{"formula": "chalcopyrite GaLiTe2", "xc": "revPBE", "unit-cell volume [Å³]": 510.1, "number of formula units Z": 4}
{"formula": "SnGe3S4", "sg": "R-3m", "xc": "SevenNet-0 (machine-learned potential)", "cell volume V (hexagonal axes) [Å³]": 510.7, "number of formula units Z": 3, "volume per atom [Å³]": 21.28}
{"formula": "SbAlPAs", "sg": "P3m1", "xc": "LDA", "volume of the conventional unit cell [Å³]": 104.7, "number of formula units Z": 1}
{"formula": "Mg2BC", "sg": "P63/mmc", "xc": "r²SCAN+rVV10", "unit cell volume (Z = 2) [Å³]": 91.60}
{"formula": "Ga3InN3As", "sg": "P3m1", "xc": "PET-OMAD-S (machine-learned potential)", "volume of the unit cell (Z = 1) [Å³]": 119.0}
{"formula": "SrGeF6", "sg": "Fm-3m", "xc": "SevenNet-0 (machine-learned potential)", "unit cell volume [Å³]": 609.7, "number of atoms in the cell": 32}
{"formula": "Ca2LiNTe", "sg": "P4/mmm", "xc": "r²SCAN", "volume of the unit cell [Å³]": 101.5, "number of formula units Z": 1}
{"formula": "NiBiO3", "sg": "R3c", "xc": "r²SCAN+U", "unit cell volume (hexagonal axes, 30 atoms) [Å³]": 347.4, "volume per atom [Å³]": 11.58}
{"formula": "CdBaAsF", "sg": "P4/nmm", "xc": "PET-MAD-S 1.6 (machine-learned potential)", "volume of the unit cell (Z = 2) [Å³]": 187.6}
{"formula": "NaGa2AlAs2Te2", "sg": "P-4m2", "xc": "r²SCAN+rVV10", "unit cell volume (Z = 1) [Å³]": 221.7}
{"formula": "B3Al2Sb5", "sg": "I-4m2", "xc": "AM05", "unit cell volume [Å³]": 446.9, "number of atoms in the cell": 20}
{"formula": "InAuPdLa", "sg": "R3m", "xc": "GGA-PBEsol", "volume of the conventional unit cell (hexagonal axes) [Å³]": 268.0, "number of formula units Z": 3}
{"formula": "AlCuV", "sg": "I4mm", "xc": "LDA", "unit cell volume (Z = 2) [Å³]": 75.30}
{"formula": "Zn3Si2GeP6", "sg": "C2", "xc": "r²SCAN", "unit-cell volume (Z = 2) [Å³]": 460.5}
{"formula": "Mo7Mg3O24", "sg": "P21", "xc": "r²SCAN+U", "unit cell volume (68 atoms) [Å³]": 1170}
{"formula": "zircon ThGeO4", "xc": "SevenNet-0 (machine-learned potential)", "cell volume (24 atoms) [Å³]": 352.5, "volume per atom [Å³]": 14.69}
{"formula": "cubic ZrBaO3", "xc": "PET-OMAD-S (machine-learned potential)", "volume of the conventional unit cell [Å³]": 73.19, "number of formula units Z": 1, "volume per atom [Å³]": 14.64}
{"formula": "InAu2Pr", "sg": "Fm-3m", "xc": "LDA+U", "conventional cell volume (Z = 4) [Å³]": 338.0}
{"formula": "Ti7Rh", "sg": "Fm-3m", "xc": "GGA-PBEsol", "cell volume [Å³]": 513.2, "number of atoms in the cell": 32}
{"formula": "LaLuSi2", "sg": "Amm2", "xc": "r²SCAN+D3(BJ)", "unit-cell volume [Å³]": 181.4, "number of atoms in the cell": 8, "volume per atom [Å³]": 22.68}
{"formula": "SnAlTi4B3N", "sg": "P-6m2", "xc": "r²SCAN", "volume of the unit cell (20 atoms) [Å³]": 245.4}
{"formula": "Y2CuAgSe4", "sg": "Cm", "xc": "MACE-MPA-0 (machine-learned potential)", "unit cell volume [Å³]": 404.3, "number of atoms in the cell": 16}
{"formula": "Zr3Hf5C2N6", "sg": "Pm", "xc": "r²SCAN", "unit cell volume [Å³]": 191.4, "number of formula units Z": 1}
{"formula": "As2O3", "sg": "R3m", "xc": "HSE06+D3", "unit-cell volume (hexagonal axes) [Å³]": 265.1, "number of atoms in the cell": 15}
{"formula": "Os7Er12", "sg": "P-3", "xc": "r²SCAN", "unit cell volume [Å³]": 422.2, "number of atoms in the cell": 19}
{"formula": "Mg2Zn2STe3", "sg": "Pmm2", "xc": "MS0", "volume of the conventional unit cell [Å³]": 227.1, "number of atoms in the cell": 8, "volume per atom [Å³]": 28.39}
{"formula": "V4CuRe3As4", "sg": "I4mm", "xc": "PET-MAD-S 1.6 (machine-learned potential)", "volume of the conventional unit cell [Å³]": 349.0, "number of formula units Z": 2}
{"formula": "Fe4Ta3Hf2Sr2Sb5S2", "sg": "I-4m2", "xc": "r²SCAN", "unit-cell volume (Z = 2) [Å³]": 735.1}
{"formula": "Al3In2P3S3", "sg": "Pmm2", "xc": "r²SCAN", "cell volume (11 atoms) [Å³]": 255.6}
{"formula": "MnCo3", "sg": "Pm-3m", "xc": "PET-OMat-S (machine-learned potential)", "volume of the conventional unit cell (4 atoms) [Å³]": 41.36}
{"formula": "InZn2Sc3", "sg": "P4/mmm", "xc": "r²SCAN", "unit cell volume [Å³]": 118.3, "number of atoms in the cell": 6, "volume per atom [Å³]": 19.72}
{"formula": "ZrAs", "sg": "Fm-3m", "xc": "GGA-PBE", "unit-cell volume [Å³]": 163.7, "number of atoms in the cell": 8}